La2Mn2C3 [C2/m] | r2SCAN | mean Bader basin volume (La): 20.4 Å³ | mean Bader basin volume (Mn): 10.1 Å³ | mean Bader basin volume (C): 13.8 Å³
CaMg2Cu [Cmcm, No. 63] | r2SCAN | mean Bader basin volume (Ca): 16.3 Å³ | mean Bader basin volume (Mg): 15.7 Å³ | mean Bader basin volume (Cu): 43.8 Å³